Calculations on Hf<sub>4</sub>Co<sub>3</sub>Ru [I4/mmm] with r2SCAN meta-GGA yield an ε<sub>2</sub>^inter(3 eV) of 19 and an ε<sub>2</sub>^inter(5 eV) of 12.
With r2SCAN meta-GGA, we obtain for VCo<sub>9</sub>Al<sub>2</sub> [P4/mmm] an ε<sub>2</sub>^inter(3 eV) of 17 and an ε<sub>2</sub>^inter(5 eV) of 6.7.
With r2SCAN meta-GGA, we obtain for MgRh3Ga2 [P6/mmm] an ε<sub>2</sub>^inter(3 eV) of 6.4 and an ε<sub>2</sub>^inter(5 eV) of 5.5.
With r2SCAN meta-GGA, we obtain for SrRhZn<sub>2</sub> [Cmcm] an ε<sub>2</sub>^inter(0.5 eV) of 46, an ε<sub>2</sub>^inter(0.75 eV) of 31, an ε<sub>2</sub>^inter(1 eV) of 29, an ε<sub>2</sub>^inter(1.25 eV) of 20, an ε<sub>2</sub>^inter(1.5 eV) of 24 and an ε<sub>2</sub>^inter(2 eV) of 15.
With r2SCAN meta-GGA, we obtain for Sc<sub>8</sub>ZrN<sub>6</sub> [R-3] an ε<sub>2</sub>^inter(0.5 eV) of 25, an ε<sub>2</sub>^inter(0.75 eV) of 21, an ε<sub>2</sub>^inter(1 eV) of 18, an ε<sub>2</sub>^inter(1.25 eV) of 24, an ε<sub>2</sub>^inter(1.5 eV) of 16 and an ε<sub>2</sub>^inter(2 eV) of 12.
Calculations on Zr3RhPt2ZnAl2 [Amm2] with r2SCAN meta-GGA yield an ε<sub>2</sub>^inter(0.5 eV) of 60, an ε<sub>2</sub>^inter(0.75 eV) of 40, an ε<sub>2</sub>^inter(1 eV) of 20, an ε<sub>2</sub>^inter(1.25 eV) of 17, an ε<sub>2</sub>^inter(1.5 eV) of 21 and an ε<sub>2</sub>^inter(2 eV) of 27.
With r2SCAN meta-GGA, we obtain for Y<sub>4</sub>Cu<sub>2</sub>AgAl [R-3m] an ε<sub>2</sub>^inter(0.5 eV) of 71, an ε<sub>2</sub>^inter(0.75 eV) of 36, an ε<sub>2</sub>^inter(1 eV) of 21, an ε<sub>2</sub>^inter(1.25 eV) of 16, an ε<sub>2</sub>^inter(1.5 eV) of 13 and an ε<sub>2</sub>^inter(2 eV) of 12.
With r2SCAN meta-GGA, we obtain for AgSr₂N [Cmcm] an ε<sub>2</sub>^inter(0.5 eV) of 3.2, an ε<sub>2</sub>^inter(0.75 eV) of 0.96, an ε<sub>2</sub>^inter(1 eV) of 2.9, an ε<sub>2</sub>^inter(1.25 eV) of 12, an ε<sub>2</sub>^inter(1.5 eV) of 17 and an ε<sub>2</sub>^inter(2 eV) of 14.